According to r2SCAN, harmonic, Sc₄TiN₅ (#12) has a ratio of the lowest phonon gap's upper edge to its lower (1 if there is no gap) by r2SCAN of 1, a zero-point energy by r2SCAN of 72.6 meV per atom and a vibrational entropy at 298 K by r2SCAN of 146 J/(mol K). According to DFT (r2SCAN), MoFe₂Ni₉ (#123) has an energy above hull of 45 meV/atom, a cohesive energy of 4.80 eV/atom, a states at Fermi level of 0.65 per eV per atom, an unenhanced Sommerfeld coefficient of 18.4 mJ/(mol K²) and a density of 9.17 g/cm³.